1. Sc<sub>2</sub>Ag<sub>3</sub> in I4/mmm: DFT (r2SCAN) lattice constant a 3.496 angstrom, c lattice constant 15.66 angstrom, ρ<sub>calc</sub> 7.173 g/cc, average nearest-neighbor distance ⟨d<sub>NN</sub>⟩ 2.908 angstrom, min. Sc–1NN distance 2.896 angstrom, longest Sc bond length in the first coordination shell 3.496 angstrom
2. Sr<sub>3</sub>Si<sub>2</sub>As<sub>4</sub> in C2/c, Sn incorporated on the As sublattice, 8f position, fractional coordinates 0.25, 0.2, 0.28, synthesis conditions most favouring the defect: r2SCAN+rVV10 with HSE06 band edges ΔE<sub>f</sub>(q = +2) with the Fermi energy at the VBM 1.43 eV, ΔE<sub>f</sub>(q = +1) with the Fermi energy at the VBM 1.20 eV, ΔE<sub>f</sub>(q = 0) with the Fermi energy at the VBM 1.32 eV, ΔE<sub>f</sub>(q = -1) with the Fermi energy at the VBM 2.22 eV
3. Zn3Al in C2/m, +1% biaxial strain in the (010) plane: SevenNet-0 (machine-learned potential) lowest optical phonon frequency at Γ (imaginary shown as negative) 65.57 cm^-1
4. SbI<sub>3</sub>Br<sub>2</sub>Cl<sub>6</sub> in P-1: r2SCAN+rVV10 bandgap pressure coefficient α<sub>P</sub> -162 meV/GPa, calculated volumetric deformation potential of the energy gap 1.54 eV, calculated logarithmic volume derivative of the minimum direct bandgap 1.36 eV, incompressibility K 9.5 GPa
5. NaCoFeF<sub>6</sub> in P-31c: r2SCAN+U antiferromagnetic ordering temperature 5.9 K, mean-field ordering temperature 10 K, Weiss constant θ 7.7 K, width of the magnon spectrum 2.8 meV, maximum magnon propagation speed 0.12 km/s, velocity of the slowest spin waves 0.07 km/s
6. Mg5ZnO6 in R32, P substituting for O (site 1 of 3), 1 in 24: DFT (r2SCAN) total spin magnetic moment of the cell 1 μ_B, max. atomic spin moment m<sub>s</sub> 0.423 μ_B
7. MgCr<sub>3</sub>(SO<sub>4</sub>)<sub>3</sub>(SeO<sub>4</sub>)<sub>3</sub> in P1: r2SCAN+U EFG V<sub>zz</sub> (Mg) 0.65 ×10²¹ V/m², η of the EFG at Mg 0.96, magnitude of the Mg quadrupole coupling constant 3.11 MHz, position of the highest-frequency peak in the magnesium NQR spectrum 0.828 MHz
8. Zn<sub>2</sub>SnSiN<sub>4</sub> in Pmn2<sub>1</sub>, Si vacancy, in equilibrium with the competing phases the host would decompose into: r2SCAN with HSE06 band edges ΔE<sub>f</sub>(q = +2) with the Fermi energy at the VBM 2.11 eV, ΔE<sub>f</sub>(q = +1) with the Fermi energy at the VBM 3.45 eV, ΔE<sub>f</sub>(q = 0) with the Fermi energy at the VBM 5.13 eV, ΔE<sub>f</sub>(q = -1) with the Fermi energy at the VBM 7.55 eV, ΔE<sub>f</sub>(q = -2) with the Fermi energy at the VBM 10.31 eV, ΔE<sub>f</sub>(q = -3) with the Fermi energy at the VBM 13.56 eV
9. BaS<sub>2</sub>O<sub>6</sub> in R3: rVV10 atomic volume 19.6 Å^3/atom
10. Sr2In7 in P-3m1: DFT (r2SCAN) real part ε<sub>1</sub> of the complex permittivity for 633 nm light -14, ε<sub>2</sub> at 633 nm 20
11. CrNiRhPt in Pmmm: DFT (r2SCAN) elastic stiffness constant C<sub>44</sub> 134 GPa, elastic stiffness constant C<sub>55</sub> 155 GPa, elastic stiffness constant C<sub>66</sub> 144 GPa
12. CaPtCu in Imma: DFT (r2SCAN) Ca 3d PDOS at E<sub>F</sub> (states/eV/Ca atom) 0.18, Pt 5d PDOS at E<sub>F</sub> (states/eV/Pt atom) 0.12, Cu 3d PDOS at E<sub>F</sub> (states/eV/Cu atom) 0.066